Calculated properties

[LDA] Heusler Co2MnSi in Fm-3m: unit cell volume = 167.6 Å³, number of atoms in the cell = 16, volume per atom = 10.47 Å³
[PBE] ordered Hf₀.₅Zr₀.₅O₂ in Pc, no. 7: unit cell volume = 142.2 Å³, number of atoms in the cell = 12, volume per atom = 11.85 Å³
[LAK] L12 Pt₃Ga: unit cell volume = 62.04 Å³, number of atoms in the cell = 4
[PBE] TiMoCoAl5 in P4/mmm: unit cell volume = 117.6 Å³, number of atoms in the cell = 8